Calculated properties

fcc Rh(100)/orthorhombic CsPbBr<sub>3</sub>(010) by r2SCAN+rVV10 with HSE06 band edges (remark: this method failed a lab check: a barrier's change between two metals on one substrate) → Schottky barrier Φ<sub>p</sub> 0.836 eV
Ag3Ni on amorphous HfO2 by r2SCAN with HSE06 band edges (remark: a learned potential made the glass; doubtful) → Schottky barrier Φ<sub>p</sub> 3.727 eV
film of crystalline AlNb on a-Al<sub>2</sub>O<sub>3</sub>, with 4.5 interfacial O atoms per nm² by r2SCAN with HSE06 band edges (remark: a learned potential made the glass; doubtful) → Schottky barrier Φ<sub>p</sub> 4.32 eV
film of crystalline Pd on a-HfSiO<sub>4</sub>, with 7 interfacial O atoms per nm² by r2SCAN with HSE06 band edges (remark: a learned potential made the glass; doubtful) → Schottky barrier Φ<sub>p</sub> 1.956 eV
amorphous Sr0.8Y0.2O1.1 on GaN by r2SCAN with hybrid band edges (remark: a learned potential made the glass) → hole injection barrier 0.174 eV
film of crystalline Zr<sub>3</sub>TaN<sub>4</sub> on a-HfO<sub>2</sub>, with 7 interfacial O atoms per nm² by r2SCAN with HSE06 band edges (remark: a learned potential made the glass; doubtful) → Schottky barrier Φ<sub>p</sub> 3.677 eV
CsCl-type PrHg(100)/emplectite BiCuS<sub>2</sub>(001) by r2SCAN+rVV10 with HSE06 band edges (remark: this method failed a lab check: a barrier's change between two metals on one substrate; 4f levels left out) → Schottky barrier Φ<sub>p</sub> 1.09 eV
film of crystalline V<sub>3</sub>WN<sub>4</sub> on a-HfSiO<sub>4</sub>, with 2 interfacial O atoms per nm² by r2SCAN with HSE06 band edges (remark: a learned potential made the glass; doubtful) → Schottky barrier Φ<sub>p</sub> 3.975 eV
film of crystalline Hf<sub>3</sub>NbN<sub>4</sub> on a-ZrO<sub>2</sub>, with 2 interfacial O atoms per nm² by r2SCAN with HSE06 band edges (remark: a learned potential made the glass; doubtful) → Schottky barrier Φ<sub>p</sub> 4.134 eV
film of PdY on a-HfO<sub>2</sub> by r2SCAN with HSE06 band edges (remark: a learned potential made the glass; doubtful) → Schottky barrier Φ<sub>p</sub> 4.46 eV
film of Nb<sub>3</sub>Mg on a-HfO<sub>2</sub> by r2SCAN with HSE06 band edges (remark: a learned potential made the glass; doubtful) → Schottky barrier Φ<sub>p</sub> 4.478 eV
film of largely disordered PbTi on a-HfO<sub>2</sub>, with 2 interfacial O atoms per nm² by r2SCAN with HSE06 band edges (remark: a learned potential made the glass; doubtful) → Schottky barrier Φ<sub>p</sub> 4.211 eV
GaN covered by a-Dy<sub>0.9</sub>Ta<sub>0.1</sub>O<sub>0.97</sub>N<sub>0.42</sub> by r2SCAN with hybrid band edges (remark: a learned potential made the glass; 4f levels left out) → hole injection barrier -0.435 eV
film of Be<sub>3</sub>Ta on a-HfO<sub>2</sub> by r2SCAN with HSE06 band edges (remark: a learned potential made the glass; doubtful) → Schottky barrier Φ<sub>p</sub> 4.26 eV
film of crystalline Hf<sub>3</sub>Al on a-ZrO<sub>2</sub>, with 7 interfacial O atoms per nm² by r2SCAN with HSE06 band edges (remark: a learned potential made the glass; doubtful) → Schottky barrier Φ<sub>p</sub> 4.222 eV
film of crystalline Lu on a-HfO<sub>2</sub> by r2SCAN with HSE06 band edges (remark: a learned potential made the glass; doubtful) → Schottky barrier Φ<sub>p</sub> 4.539 eV